Calculated properties

Sb5O7I [P21/c]
functional: r2SCAN+rVV10
energy above hull: 4 meV/atom
cohesive energy: 4.07 eV/atom
density: 5.70 g/cm³
formation energy with spin-orbit coupling: -1.332 eV/atom
experiment: Sb5O7I (phase not stated): density = 5.55 g/cm³

FrFe(SeO4)2 [No. 148]
functional: r2SCAN+U
energy above hull: 0.0 meV/atom
density: 4.56 g/cm³
formation energy with spin-orbit coupling: -1.232 eV/atom

NaLaScSbO6 [Pc]
functional: DFT-r2SCAN
energy above hull: 3 meV/atom
cohesive energy: 5.69 eV/atom
density: 5.60 g/cm³
formation energy with spin-orbit coupling: -2.822 eV/atom

KLa5V2O13 [C2/m]
functional: DFT-r2SCAN
energy above hull: 0.0 meV/atom
cohesive energy: 6.55 eV/atom
density: 5.21 g/cm³